First-principles data

compound; symmetry; system; method; remark; result
Nb12NiGa3; Pmmm; -; DFT (r2SCAN); -; "electrons per atom (filled shells, Nb 4d) 4.3; band centre from the Fermi level (filled shells, Nb 4d) -2.01 eV; electrons per atom (filled shells, Ni 3d) 8.7; band centre from the Fermi level (filled shells, Ni 3d) -2.34 eV; electrons per atom (filled shells, Ga 4s) 1.0; band centre from the Fermi level (filled shells, Ga 4s) -7.13 eV"
1L SnS2 supported on Cd(0001); -; -; r2SCAN+rVV10 with HSE06 band edges; this method failed a lab check: a barrier's change between two contacts, against spectra; "electron barrier 0.120 eV; hole barrier 2.34 eV"
NaBa3NpO6; R-3c; -; DFT (r2SCAN); -; "site moments (Np) 1.83 μB; site moments (O) -0.04 μB"
MnPd3Cu4; Immm; -; DFT (r2SCAN); metallic, and in good metals electrons carry most of the heat; "bulk over shear modulus 2.80; longitudinal sound speed 4.91 km/s; transverse sound speed 2.41 km/s; mean sound speed 2.71 km/s; Debye temperature 341 K; minimum lattice thermal conductivity 0.97 W/(m K)"
AlSiPS; P3m1; -; r2SCAN+rVV10; -; "energy above hull 110 meV/atom; cohesive energy 4.39 eV/atom; density 2.29 g/cm³"
barium metatantalate (BaTa2O6); P-31m; Dy_Ba; hybrid DFT (HSE06); 4f levels left out; "transition level above valence band (+1/-1) 4.70 eV; transition level below conduction band (+1/-1) 1.24 eV; transition level above valence band (-1/-3) 4.94 eV; transition level below conduction band (-1/-3) 1.00 eV"
Na3SeO4F; P-43m; -; SevenNet-0 (machine-learned potential); -; lowest optical phonon at the zone centre (negative if imaginary) 103.0 cm⁻¹
CsMgSb; P4/nmm; -; PET-OMat-S+D3(BJ) (machine-learned potential); without LO-TO splitting; top optical phonon 254 cm⁻¹
zircon-type ZrSiO4; -; (P_Si + Al_Si) complex; hybrid DFT (HSE06); shallow levels aren't counted; "highest stable charge 1 e; lowest stable charge -2 e"
ErNi4Au; F-43m; -; DFT (r2SCAN); -; "colour CIELAB (L*) 84; colour CIELAB (a*) -2; colour CIELAB (b*) 6; colour CIELAB (C*) 7"
Ca2BiPtO6(0 1 0) slab; P2_1/c; top layer O, then O and CaO; DFT (r2SCAN); -; surface energy 1.08 J/m²
LaCu4As3; P4/mmm; -; DFT (r2SCAN); -; "interband ε2 (3 eV) 11; interband ε2 (5 eV) 8.8"